- Rb4CuAu3O8 (space group Cm), under 0.5 GPa: HSE06 hybrid DFT longest distance from Rb to its first shell of neighbours 3.111 Å, change in volume -2.243 %